Within r2SCAN+rVV10, C24H21F2NO3 (P1) is found to have an electrons per atom (filled shells, N 2p) of 3.7, a band centre from the valence band top (filled shells, N 2p) of -6.16 eV, an electrons per atom (filled shells, F 2p) of 5.3 and a band centre from the valence band top (filled shells, F 2p) of -5.98 eV.
NbCoGa2 (P4/mmm) was studied in r2SCAN+rVV10, where its density of states within about 0.2 eV of the Fermi level equals 0.394 states/eV per atom, its mean Fermi velocity equals 5.067 10⁵ m/s, its spin polarisation near the Fermi level equals -2.50 % and its largest spin moment on one atom equals 0.806 μB.
Within HSE06+D3, AlGa3S4F4 (P3m1) is found to have a theoretical band gap of 4.83 eV.
Within rSCAN, MgRuPd2 (P4/mmm) is found to have a density of states within about 0.2 eV of the Fermi level of 1.162 states/eV per atom and a mean Fermi velocity of 3.016 10⁵ m/s.
Within r²SCAN, Lu6Zn23 (Fm-3m) is found to have a states at the Fermi level of 0.28 per eV per atom.
Mo3Se2S4 (P3m1) was studied in r2SCAN+rVV10 and r2SCAN, where its strongest infrared line equals 294 cm-1, its strongest infrared line's intensity equals 96.6 km/mol, its total infrared intensity equals 181 km/mol and its highest polar longitudinal frequency equals 466 cm-1.
NbWO5 (C2/c) was studied in r2SCAN+U, where its electron mass (at 4° from the normal to the bc plane) equals 0.40 m_e, its electron mass (along b) equals 1.1 m_e and its electron mass (at 4° from c) equals 2.6 m_e.
Sc4Rh2Pd3 (P-3m1) was studied in r²SCAN, where its states at the Fermi level equals 0.52 per eV per atom.